Calculated properties

## In2GaAlAsP3 [Cm]
DFT-r2SCAN results
volume of the unit cell: 376.6 Å³
number of atoms in the cell: 16

## Bi2SeS [R3m]
DFT-PBEsol results
volume of the conventional unit cell (hexagonal axes, 12 atoms): 303.3 Å³

## Pb3Si2Ge [Cm]
DFT-PBEsol results
cell volume V: 359.3 Å³
number of formula units Z: 2

## ordered AlP0.8As0.2 [Cm]
DFT-PBEsol results
volume of the conventional unit cell (20 atoms): 418.2 Å³
volume per atom: 20.91 Å³

## NaMgHgSbTe [P3m1]
r2SCAN+rVV10 results
unit-cell volume: 150.7 Å³
number of atoms in the cell: 5
volume per atom: 30.13 Å³

## BaMn2P2 [I4/mmm]
MACE-MPA-0 (machine-learned potential) results
remark: not the ground state
unit-cell volume (10 atoms): 185.5 Å³

## Nb4Ru5Al [P4/mmm]
PET-OMat-S (machine-learned potential) results
unit cell volume: 156.0 Å³
number of formula units Z: 1

## HgMnTe2 [P-4m2]
r2SCAN+rVV10 results
unit cell volume (Z = 1): 130.4 Å³

## BaMgF4 [Cmcm]
DFT-r2SCAN results
unit cell volume: 338.2 Å³
number of formula units Z: 4

## Sc3CoAl3Si2 [P-62m]
GAM results
conventional cell volume (Z = 1): 140.0 Å³
volume per atom: 15.56 Å³

## Fe4O5 [Cmcm]
PBE0 results
unit-cell volume: 355.7 Å³
number of atoms in the cell: 36

## LaPt5 [P6/mmm]
DFT-PBE results
unit cell volume (6 atoms): 114.6 Å³